Simulation summary

ZnLiPS4 (I-4, No. 82) by r²SCAN → first-order pressure coefficient of the electronic gap -43.1 meV/GPa, calculated dE_g/d ln V 1.44 eV, bulk modulus 33.4 GPa
LaTaON2 (Fmmm), holes by r²SCAN + spin-orbit coupling (remark: The undoped crystal's own electrons and holes change the coefficient by 10 μV/K or more up to 10¹⁹ per cm³ at 900 K, and the second set's often at heavier doping and lower temperature too. Those values hang on the gap, and on giving electrons and holes the same relaxation time. r2SCAN usually makes a gap too narrow. HSE06 gives these bands a gap of 1.60 eV) → maximum S²σ/τ at room temperature 15 ×10¹⁰ W/(m K² s), maximum S²σ/τ at 600 K 38 ×10¹⁰ W/(m K² s), maximum S²σ/τ at 900 K 65 ×10¹⁰ W/(m K² s)
C2H5KN3O3PS2 (P-1, No. 2), mobile electrons by r²SCAN + spin-orbit coupling (remark: The electrons are so heavy that they may hop rather than move in bands, which the calculation assumes) → maximum S²σ/τ at room temperature 4.4 ×10¹⁰ W/(m K² s), maximum S²σ/τ at 600 K 5.0 ×10¹⁰ W/(m K² s), maximum S²σ/τ at 900 K 4.7 ×10¹⁰ W/(m K² s)
NbEuPrSrO6 (P-1, No. 2) by HSE (remark: 4f levels left out) → calculated SOC-corrected band gap 1.37 eV
Fe3Sr3N5 (P-1, No. 2) by r²SCAN → density-of-states mass of conduction electrons 7.3 m_0, Nc at room temperature 4.9e+20 cm⁻³, ΔE to next CB (same spin) 0.05 eV, effective mass (holes) 2.6 m_0, density-of-states mass md* for holes 2.7 m_0, VB effective density of states at room temperature 1.1e+20 cm⁻³
HfNi4Ag (F-43m) by r²SCAN → plasma frequency 3.77 eV, root mean square (RMS) electron velocity on the Fermi surface 3.38 ×10⁵ m/s, electrical resistivity times electron MFP 12.0 ×10⁻¹⁶ Ω m²
amorphous Hf51La29Sc20 oxynitride with 19% N by r²SCAN+rVV10 (remark: a learned potential made the glass; this method failed its lab check; its conductivities tend to be low) → Allen-Feldman thermal conductivity at 100 K 0.393 W/(m·K), Allen-Feldman thermal conductivity at 150 K 0.536 W/(m·K), Allen-Feldman thermal conductivity at 200 K 0.641 W/(m·K), Allen-Feldman thermal conductivity at 250 K 0.715 W/(m·K), Allen-Feldman thermal conductivity at 400 K 0.831 W/(m·K), Allen-Feldman thermal conductivity at 500 K 0.865 W/(m·K)
Na2Si2O5 (Pna21) by r²SCAN → valence-band separation Ev1 − Ev2 0.00 eV
Bi4SnAg3Ba2 (P-4m2, No. 115) by r²SCAN+rVV10 → density of electronic states at εF 0.22 per eV per atom
Pt3Se4 (R-3m, No. 166) by r²SCAN+rVV10 → second-order elastic constant C11 175 GPa, second-order elastic constant C12 68.3 GPa, second-order elastic constant C13 40.5 GPa, second-order elastic constant C33 61.6 GPa, second-order elastic constant C44 30.0 GPa, second-order elastic constant C14 14.8 GPa
Im-3m Li (100)/R-3m MgCN2 (01-12) by r²SCAN+rVV10 → d_min (film–substrate) 2.08 Å, interface dipole 0.49 eV
AlAg2CsF6 (R-3, No. 148) by r²SCAN shifted to the HSE06 gap → direct absorption edge (α = 1 μm⁻¹) 5.34 eV, calculated absorption onset energy minus bandgap 0.71 eV, direct absorption edge (α = 10 μm⁻¹) 7.36 eV, optical absorption coefficient for vertical transitions at a wavelength of 589 nm 0.00 per μm, theoretical maximum power conversion efficiency of a 0.5 μm thick solar cell from direct absorption 0.0 %
U8PtSr7Ba16O48 (I4/mmm, No. 139) by HSE → crystallographic density Dx 6.71 g cm⁻³, E_hull (compound itself excluded from the hull) 81 meV atom⁻¹
Cu2Tl2SiSe4 (Ibam, No. 72) by HSE → calculated band gap Eg 1.42 eV
Cd2KP3O10 (P2_1/m, No. 11) by r²SCAN → formation energy -2.24 eV/atom
BiLi2RbCl6 (R-3, No. 148) by r²SCAN+rVV10 → second-order elastic constant C11 35.3 GPa, second-order elastic constant C12 12.1 GPa, second-order elastic constant C13 8.9 GPa, second-order elastic constant C33 24.4 GPa, second-order elastic constant C44 6.1 GPa, second-order elastic constant C14 -1.1 GPa